Calculations on interstitial Cl in Ni2Sn (space group P63/mmc) with r2SCAN (remark: for that concentration alone, with the framework broken) yield a binding energy Eb of one inserted Cl atom of -2.31 eV.